DFT results

crystal  space group  theory  result
Y2RuAl4Ge2  I4/mmm, No. 139  DFT-r2SCAN  Ge quadrupolar asymmetry parameter η_Q 0.00; absolute value of the nuclear quadrupole coupling constant of germanium 1.48 MHz; highest Ge NQR frequency 0.247 MHz
MoNiPt2  I4/mmm, No. 139  DFT-r2SCAN  Mo quadrupolar asymmetry parameter η_Q 0.00; electric field gradient V_zz at Ni -2.16 ×10²¹ V/m²; Ni quadrupolar asymmetry parameter η_Q 0.00
MnCr2Se4  Fd-3m, No. 227  DFT-r2SCAN  Se quadrupolar asymmetry parameter η_Q 0.00
Ba2Sr5Ca4  C2/m, No. 12  DFT-r2SCAN  Ba quadrupolar asymmetry parameter η_Q 0.58
Al2CrS4  Fd-3m, No. 227  DFT-r2SCAN  S quadrupolar asymmetry parameter η_Q 0.00; absolute value of the nuclear quadrupole coupling constant of sulfur 0.385 MHz; highest S NQR frequency 0.192 MHz
Ca12MgAg6  Im-3, No. 204  DFT-r2SCAN  Ag quadrupolar asymmetry parameter η_Q 0.13
BaSr2  I4/mmm, No. 139  DFT-r2SCAN  Ba quadrupolar asymmetry parameter η_Q 0.00; Sr quadrupolar asymmetry parameter η_Q 0.00
Sr2LaAu  Amm2, No. 38  DFT-r2SCAN  La quadrupolar asymmetry parameter η_Q 0.62
Ba2BiRuO6  Fm-3m, No. 225  DFT-r2SCAN  Ru quadrupolar asymmetry parameter η_Q 0.00; absolute value of the nuclear quadrupole coupling constant of ruthenium 0.363 MHz; highest Ru NQR frequency 0.109 MHz; electric field gradient V_zz at O 7.87 ×10²¹ V/m²; O quadrupolar asymmetry parameter η_Q 0.00; absolute value of the nuclear quadrupole coupling constant of oxygen 4.87 MHz
Mn3Pt12Si  P4/mmm, No. 123  DFT-r2SCAN  Si quadrupolar asymmetry parameter η_Q 0.00
YNi4Sn12  Im-3, No. 204  DFT-r2SCAN  Sn quadrupolar asymmetry parameter η_Q 0.66
TlBiHgF6  P-31c, No. 163  DFT-r2SCAN  Tl quadrupolar asymmetry parameter η_Q 0.00; electric field gradient V_zz at Bi 12.3 ×10²¹ V/m²; Bi quadrupolar asymmetry parameter η_Q 0.00; absolute value of the nuclear quadrupole coupling constant of bismuth 125 MHz; highest Bi NQR frequency 20.9 MHz
BaMgZn2Al2  P-3m1, No. 164  DFT-r2SCAN  Zn quadrupolar asymmetry parameter η_Q 0.00; absolute value of the nuclear quadrupole coupling constant of zinc 12.0 MHz; highest Zn NQR frequency 3.60 MHz; electric field gradient V_zz at Al 2.01 ×10²¹ V/m²; Al quadrupolar asymmetry parameter η_Q 0.00; absolute value of the nuclear quadrupole coupling constant of aluminum 7.14 MHz
MoPt3  P4/mmm, No. 123  DFT-r2SCAN  Mo quadrupolar asymmetry parameter η_Q 0.00
Ni3CoS4  P-43m, No. 215  DFT-r2SCAN  S quadrupolar asymmetry parameter η_Q 0.00; absolute value of the nuclear quadrupole coupling constant of sulfur 3.36 MHz; highest S NQR frequency 1.68 MHz